Simulation summary

When MgNiSi in P4/nmm is calculated with r2SCAN meta-GGA, the Ni 3d contribution to N(EF) in states per eV per Ni atom is 0.62 and the Si 3p contribution to N(EF) in states per eV per Si atom is 0.57. We ran r2SCAN meta-GGA on F2O4SeSr2 in C2/c, no. 15 and found that its avg. on-site spring constant k of Sr is 116 N/m, its avg. on-site spring constant k of Se is 967 N/m, its avg. on-site spring constant k of O is 263 N/m and its avg. on-site spring constant k of F is 74 N/m. We ran r2SCAN meta-GGA on BaSc(PO4)2 in P-3m1 and found that its net magnetic moment μ is 0.1 Bohr magnetons per atom. When AlIn3P4 in P-43m, no. 215 is calculated with r2SCAN shifted to the HSE06 gap, the α_direct at λ = 589 nm is 2.0 per μm and the maximum theoretical PV efficiency for a 0.5-micrometer-thick absorber (direct absorption only) is 21.1 %. When C2Sr5Te in Imm2, no. 44 is calculated with r2SCAN meta-GGA, the net magnetic moment μ is 0.0 Bohr magnetons per atom. When MgGeN2 in Cm is calculated with r2SCAN meta-GGA, the avg. on-site spring constant k of Mg is 199 N/m, the avg. on-site spring constant k of Ge is 417 N/m and the avg. on-site spring constant k of N is 297 N/m. When Mn3Nb in R-3m, no. 166 is calculated with r2SCAN meta-GGA, the ⟨q_Bader⟩(Nb) is 0.76 e and the ⟨q_Bader⟩(Mn) is -0.25 e. We ran r2SCAN meta-GGA on Hf4MnPd in P4/mmm and found that its electric field gradient Vzz at Mn is -1.27 ×10²¹ V/m², its Mn-site field-gradient asymmetry parameter is 0.00, its Mn quadrupolar coupling constant CQ (absolute value) is 10.2 MHz, its position of the highest-frequency peak in the manganese NQR spectrum is 3.05 MHz, its electric field gradient Vzz at Pd is -5.11 ×10²¹ V/m² and its Pd-site field-gradient asymmetry parameter is 0.00. When La3MgO in Pm-3m, no. 221 is calculated with WC, the minimum optical phonon frequency ω_min at the Γ point (imaginary modes negative) is 78.57 cm-1. When p-type carriers in hexagonal perovskite H3MgRb is calculated with r2SCAN + spin-orbit coupling, the 600 K Seebeck coefficient when doped to 1e+18 carriers per cubic centimeter is 677 uV/K, the 600 K Seebeck coefficient when doped to 1e+19 carriers per cubic centimeter is 479 uV/K, the 600 K Seebeck coefficient when doped to 1e+20 carriers per cubic centimeter is 284 uV/K and the 600 K Seebeck coefficient when doped to 1e+21 carriers per cubic centimeter is 109 uV/K. We ran r2SCAN meta-GGA on GaLaS5Sr2 in P-1, no. 2 and found that its net magnetic moment μ is 0.0 Bohr magnetons per atom. When Mg2RhPd in P4/mmm is calculated with r2SCAN meta-GGA, the Bader volume averaged over Mg sites is 5.3 Å³, the Bader volume averaged over Rh sites is 25.6 Å³ and the Bader volume averaged over Pd sites is 24.3 Å³. When O4PW in Amm2, no. 38 is calculated with PET-OMAD-S (machine-learned potential), the Debye temperature (elastic) is 404.9 K. When a P vacancy (V_P) in hexagonal Li3P is calculated with r2SCAN with HSE06 band edges (remark: further charges may be stable), the (2+/+) defect level above the top of the valence band is 0.47 eV, the (2+/+) defect level below the bottom of the conduction band is 0.83 eV, the (+/0) defect level above the top of the valence band is 1.27 eV and the donor ionization energy (+/0) is 0.04 eV. We ran r2SCAN+D3(BJ)-ATM on Cs2Rb2Br3I in Cmmm (remark: doubtful: it includes the strain energy of another functional's geometry) and found that its ΔHf is -2.1 eV atom⁻¹. We ran r2SCAN meta-GGA on TaNiAs in Pnma and found that its density of states at the Fermi level is 0.12 per eV per atom. We ran r2SCAN meta-GGA on Al3Hf3NiSi2 in P-62m, no. 189 and found that its plasma frequency is 2.95 eV, its square root of the mean-square Fermi velocity is 3.32 ×10⁵ m/s, its product of resistivity and mean free path is 21.5 ×10⁻¹⁶ Ω m², its plasma frequency along the direction where it is lowest is 2.15 eV, its max. plasma freq. is 3.28 eV and its electrical resistivity times electron mean free path (ρ·λ) for transport along the best axis is 17.9 ×10⁻¹⁶ Ω m². When CuPt2Si4 in R-3m, no. 166 is calculated with r2SCAN meta-GGA, the Pt 5d contribution to N(EF) in states per eV per Pt atom is 0.17, the Cu 3d contribution to N(EF) in states per eV per Cu atom is 0.17 and the Si 3p contribution to N(EF) in states per eV per Si atom is 0.31. We ran rVV10 on Co3PdS4Se4 in C2/m, no. 12 and found that its atomic volume is 18 Å³ per atom. We ran HSE06 hybrid DFT on BaO3Sr3 in Imm2, no. 44 (-0.5% (001) biaxial strain) and found that its longest Sr–X distance (X = first-shell neighbor) is 2.468 Å. When Mg2NiRh5B2 in P4/mbm is calculated with r2SCAN + spin-orbit coupling, the spin contribution to the magnetization is 0.15 T. When Nb2Se in P4/nmm, no. 129 is calculated with HSE06+D3(BJ), the minimum optical phonon frequency ω_min at the Γ point (imaginary modes negative) is 64.95 cm-1. We ran r2SCAN+rVV10 with HSE06 band edges on a Cr substitutional on Ge (Cr_Ge) in GeSSe in P21/c, no. 14 and found that its ZPL for capture of a valence-band hole (initial charge state -1) is 1.51 eV, its Franck–Condon shift for hole capture at charge -1 is 0.52 eV, its avg. phonon energy (h⁺ capture at q = -1) is 17 meV, its classical hole capture barrier from the configuration coordinate diagram (initial charge -1) is 0.47 eV, its photoluminescence peak energy for radiative recombination of a valence-band hole with the defect in charge state -1 is 0.99 eV and its free-to-bound emission linewidth at room temperature (hole capture in charge state -1) is 0.39 eV. When In2IrPt2SnY3 in Amm2, no. 38 is calculated with r2SCAN meta-GGA, the Re εr at 633 nm wavelength is 8.8 and the Im(ε) at 633 nm is 16. When FeRu3 in I4/mmm, no. 139 is calculated with r2SCAN+rVV10 (remark: not the ground state), the net magnetic moment μ is 0.5 Bohr magnetons per atom. We ran r2SCAN+rVV10 on Mo2S4Se2W in P-6m2, no. 187 and found that its crystal density is 6.27 g/cm3. When Fm-3m Ag(110) on F-43m TiCoSb(110) is calculated with r2SCAN+rVV10, the shortest film–substrate distance is 2.56 Å and the interfacial dipole energy is -0.0443 eV. We ran r2SCAN with HSE06 band edges on a Ca vacancy (V_Ca) in petedunnite (CaO6Si2Zn) (under the most favorable growth conditions for the defect) (remark: further charges may be stable) and found that its defect formation enthalpy with the Fermi energy at midgap is 0.58 eV. When CaCuAs in P63/mmc (at 600 K) is calculated with r2SCAN meta-GGA, the κL ∥ a (within one 100 nm grain) is 2.5 W/(m·K), the b-axis lattice thermal conductivity of a single 100 nm grain is 2.5 W/(m·K) and the phonon thermal conductivity in the c direction inside one 100 nm grain is 1.2 W/(m·K). When AlH4Na in I41/a, no. 88 is calculated with r2SCAN meta-GGA, the rms thermal displacement of Na atoms parallel to c at 298 K is 0.151 Å, the root-mean-square displacement of sodium perpendicular to the c axis at 298 K is 0.157 Å, the rms thermal displacement of Al atoms parallel to c at 298 K is 0.139 Å, the root-mean-square displacement of aluminum perpendicular to the c axis at 298 K is 0.120 Å, the rms thermal displacement of H atoms parallel to c at 298 K is 0.190 Å and the root-mean-square displacement of hydrogen perpendicular to the c axis at 298 K is 0.184 Å. When C15H10F6S2 in P-1, no. 2 is calculated with r2SCAN+rVV10, the ⟨q_Bader⟩(C) is 0.18 e, the ⟨q_Bader⟩(H) is 0.07 e, the ⟨q_Bader⟩(S) is 0.28 e and the ⟨q_Bader⟩(F) is -0.67 e. When the AgF (10-10) surface in P63/mmc, no. 194 (7.9 Å slab) is calculated with HSE06 hybrid DFT, the calculated band-gap energy is 1.3 eV. As measured, bulk AgF (Fm-3m) has a band gap of 2.8 eV.